| Crystal | Space group | Case | Functional | ΔH_fus at 1680 K (AIMD) [kJ/mol] | ΔV/Vs (solid → liquid, 1680 K, AIMD) [%] | Density in the molten state at 1680 K (DFT-MD) [g/cc] | Atom-averaged self-diffusivity in the molten state at 1680 K from first-principles molecular dynamics [10⁻⁵ cm²/s] | AIMD DOS at EF of the melt at 1680 K [per eV and atom] | Crystal volume V at T = 1680 K from ab initio MD [Å^3/atom] |
|---|---|---|---|---|---|---|---|---|---|
| TbCuGe | P6_3mc | temperature: 1680, phases: both | r2SCAN | 104.4 | 6.7 | 7.49 | 2.1 | 0.50 | 20.45 |